According to PBEsol, CuNb3O8 [#14] has a volume of the conventional unit cell (Z = 4) of 546.7 Å³.

At the r2SCAN+SOC level, Hf2TaN [#65] shows a unit cell volume of 129.3 Å³, a number of atoms in the cell of 8 and a volume per atom of 16.16 Å³.

At the MS1 level, SbGaO2S [P4mm] shows a cell volume V of 78.39 Å³ and a number of atoms in the cell of 5.

According to MACE-MPA-0 (machine-learned potential), TiMoCu2 [#31] has a unit cell volume of 113.0 Å³ and a number of formula units Z of 2.